Calculated properties

K3CeCr2O8 (Cm) was studied in r²SCAN+U, where its electron effective mass for density of states calculations equals 3.8 m_0, its effective density of states for electrons at room temperature equals 1.8e+20 per cm³, its gap to the next-higher conduction band in the same spin channel equals 0.36 eV, its exchange splitting between the conduction band minima of the two spin channels equals 0.60 eV, its effective mass (holes) equals 7.6 m_0 and its hole DOS effective mass equals 11 m_0. Within r²SCAN+rVV10, orthorhombic La4SnSbO (Cmcm) is found to have a ħω_p of 2.23 eV, an rms electron group velocity at EF of 3.16 ×10⁵ m/s, a resistivity–mean free path product (ρλ) of 32.8 ×10⁻¹⁶ Ω m², a ħω_p,min of 1.67 eV, a Drude plasma energy (maximum over directions) of 2.63 eV and a ρλ product along the best axis of 24.2 ×10⁻¹⁶ Ω m². Within r²SCAN with HSE06 band edges, H in an interstitial position in CrVO4-type indium orthovanadate is found to have a full width at half maximum of the emission band at room temperature for hole capture at charge 0 of 0.68 eV. Cmcm ScGe2(010) on P4/nmm WO3(001) was studied in r²SCAN+rVV10 with HSE06 band edges (remark: this method failed a lab check: a barrier's change between two metals on one substrate), where its φBn equals -0.94 eV and its φBp equals 2.60 eV. cubic Fr2NaLaCl6 (Fm-3m) was studied in r²SCAN+rVV10, where its distance to the convex hull equals 0.0 meV/atom, its calculated density equals 4.16 g/cc and its spin-orbit-corrected formation energy per atom equals -2.513 eV per atom. Within r²SCAN+rVV10, the 189Os Mössbauer spectrum of OsCl4 (Cmmm) is found to have an Os IS (vs. 189Ir source) of 0.84 mm/s. Within r²SCAN+rVV10 with HSE06 band edges, PtP2(110)/Ge3N4(10-10) is found to have a barrier height for holes going from PtP2 to Ge3N4 of 0.724 eV and a barrier height for electrons going from Ge3N4 to PtP2 of -1.34 eV. orthorhombic HgZnSe2 (Pna2_1) was studied in HSE06, where its calculated min. direct gap equals 1.07 eV, its calculated Eg^SOC equals 0.95 eV and its calculated lowest direct energy gap with spin–orbit effects equals 0.95 eV. Within r²SCAN, RhAuGa4 (Imma) is found to have a Rh 4d orbital occupancy per atom of 8.4, a normalized first moment of the occupied Rh 4d projected density of states about EF of -2.90 eV, an Au 5d orbital occupancy per atom of 9.5, a normalized first moment of the occupied Au 5d projected density of states about EF of -5.61 eV, a Ga 4s orbital occupancy per atom of 1.1 and a normalized first moment of the occupied Ga 4s projected density of states about EF of -6.68 eV. K3Ca(CO3)(PO4) (P21/m) was studied in r²SCAN, where its distance to the convex hull equals 0.0 meV/atom, its atomization energy per atom equals 5.17 eV per atom and its calculated density equals 2.60 g/cc. rhombohedral TlCuAgInCl6 (R3) was studied in mBJ (remark: doubtful), where its harmonic average of the effective mass of holes over crystal directions equals 5.012 m_0. orthorhombic MnCr2TeO8 (Cmmm) was studied in r²SCAN+U, where its distance to the convex hull equals 36 meV/atom, its calculated density equals 5.65 g/cc and its spin-orbit-corrected formation energy per atom equals -1.846 eV per atom. AgAlSe2(110)/CdGeAs2(110), coincidence cell 3 was studied in r²SCAN+rVV10 with HSE06 band edges (remark: this method missed its lab check), where its barrier height for holes going from AgAlSe2 to CdGeAs2 equals -1.12 eV and its barrier height for electrons going from CdGeAs2 to AgAlSe2 equals 0.74 eV. Within r²SCAN+rVV10, monoclinic ZrTiTe4 (C2/m) is found to have a partial DOS of Zr 4d states at EF per eV and Zr atom of 0.41, a partial DOS of Ti 3d states at EF per eV and Ti atom of 0.79, a partial DOS of Te 5s states at EF per eV and Te atom of 0.005 and a partial DOS of Te 5p states at EF per eV and Te atom of 0.15. Within r²SCAN, TlCu3Se2 (C2/m) is found to have a V/N of 19.7 A^3/atom. monoclinic SrCoNpO5 (C2/c) was studied in r²SCAN+U, where its distance to the convex hull equals 46 meV/atom, its calculated density equals 6.32 g/cc and its spin-orbit-corrected formation energy per atom equals -2.833 eV per atom. rhombohedral Cu4Zn3Ga2 (R-3m) was studied in r²SCAN, where its magnetic moment per atom equals 0.00 Bohr magnetons per atom. Experiment gives unstrained CaIn2O4 (Pnma) a band gap of 3.2 eV (powder, approximate, RuO2-loaded photocatalyst). cubic calcium indium oxide (Fd-3m) (-2.4% biaxial strain in the (001) plane) was studied in DD-RSH-CAM, where its calculated lowest direct band-gap energy E_dir equals 4.993 eV. Within r²SCAN+rVV10 shifted to the HSE06 gap, cubic Cs2ZnGeCl6 (Fm-3m) is found to have a direct absorption onset at α = 10 μm⁻¹ of 3.60 eV, an optical absorption coefficient for vertical transitions at a wavelength of 589 nm of 0.00 per μm and a limiting efficiency of a 0.5-micrometre-thick solar cell based on the direct absorption spectrum of 0.7 %. NiB(010) deposited on MgO(100) was studied in r²SCAN+rVV10 (remark: this method failed a lab check: work of separation), where its work of separation equals 1.45 J m-2. Within Stillinger-Weber (force field), Cd2ZnTe3 (P3m1) is found to have a V/N of 32.0 A^3/atom. Within HSE06, triclinic V2O3F3 (P1) is found to have a calculated min. direct gap of 2.95 eV. MoCo2Pt (I4/mmm) (at 7.5 GPa) was studied in LDA, where its magnetic moment per atom equals 0.00 Bohr magnetons per atom. Within r²SCAN, tetragonal Y4Rh3Au (P4/mmm) is found to have a mean atoms-in-molecules (AIM) basin volume for Y of 14.8 Å^3, a mean atoms-in-molecules (AIM) basin volume for Rh of 26.0 Å^3 and a mean atoms-in-molecules (AIM) basin volume for Au of 28.6 Å^3.